DFT results

Cs₂TlInF₆ (Fm-3m, no. 225) | DFT (r2SCAN) | computed smallest direct gap: 5.14 eV | computed fundamental gap including spin–orbit effects: 4.46 eV
K2Sc2ZrSe6 (C2/m) | r2SCAN+rVV10 | electron effective mass: 0.75 m_e
alpha-titanium (P6₃/mmc, no. 194) | DFT (r2SCAN) | Wulff-shape surface energy Σγ_hkl A_hkl/ΣA_hkl: 2.132 J/m^2 | percentage area of the main crystallographic form in the equilibrium habit: 28 % | flatness of the minimum-surface-energy crystal shape: 1 | elongation of the Wulff polyhedron: 1.06 | Wadell sphericity of the Wulff polyhedron: 0.97 | formation energy E_f of 5 nm NPs: 0.301 eV/atom [expt.: mean surface energy 1.7 J/m²]
Ca6Ge2ON (Fm-3m) | DFT (r2SCAN) | principal EFG component Vzz at the N site: 0.00 ×10²¹ V/m²
Pd₇Ag₅ (Pmm2, no. 25), neutral Pd vacancy (site 3 of 5), 36-atom cell, Pd-rich | PET-OMat-S (machine-learned potential) | formation energy: 1.3 eV
FeB₂O₄(001) slab (P-1, no. 2), O-terminated, with B beneath | r2SCAN+U | on-site magnetic moment μ of the outermost Fe atoms: 3.39 μB
LaYAg2 (Fm-3m) | DFT (PBEsol) | frequency of the lowest Γ-point optical mode (negative values denote imaginary frequencies): 60.42 cm-1
Zn₈O₂(BO₃)₃(OH)₃ (R32, no. 155) | DFT (r2SCAN) | ab-plane effective electron mass: 0.44 m_e | electron effective mass along c: 0.46 m_e
Cu₂ZnGeTe₂S₂ (C2, no. 5), conduction-band electrons | r2SCAN with spin–orbit coupling (remark: The undoped crystal's own electrons and holes change the coefficient by 10 μV/K or more up to 10¹⁸ per cm³ at 600 K and up to 10¹⁹ at 900 K, and the second set's often at heavier doping and lower temperature too. Those values hang on the gap, and on giving electrons and holes the same relaxation time. r2SCAN usually makes a gap too narrow. HSE06 gives these bands a gap of 0.93 eV) | (PF/τ)_max (300 K): 5.3 ×10¹⁰ W/(m K² s) | (PF/τ)_max (600 K): 15 ×10¹⁰ W/(m K² s) | (PF/τ)_max (900 K): 25 ×10¹⁰ W/(m K² s)
LuInS2 (R3m), on the lattice of LuInSe2 | DFT (PBEsol) | static εr: 36
V₃Rh₄Ga (P2₁, no. 4) | DFT (r2SCAN) | formation energy: -0.5 eV/atom
Ag₂CdGeTe₄ (I-42m, no. 121) | DFT (r2SCAN) | mass per unit volume: 5.86 g/cc | decomposition energy (negative if stable): 6 meV atom⁻¹ | cohesive energy: 2.68 eV/atom
FeSn(PO₄)₂(001) slab (P2₁/m, no. 11), O-terminated, with P beneath | r2SCAN+U | outward displacement of the outermost O atoms relative to the slab centre: 0.01 Å
Cu₂GaBSe₄ (I-4, no. 82) | r2SCAN+SOC | volume: 19 Å3/atom
Gd(TeO₃)F (P2₁/m, no. 11) | DFT (r2SCAN) | formation energy: -2.6 eV/atom
YCuAs₂ (P4/nmm, no. 129) | DFT (r2SCAN) | average QTAIM atomic volume of Y: 14.9 Å^3 | average QTAIM atomic volume of Cu: 13.0 Å^3 | average QTAIM atomic volume of As: 23.5 Å^3